Simulation summary

## PbCd2ZnSe4 [No. 1], Cm ordering, 54% unlike pairs
HSE06 results
total energy minus that of the Cm configuration in which 46% of pairs are unlike: -4.053 meV per atom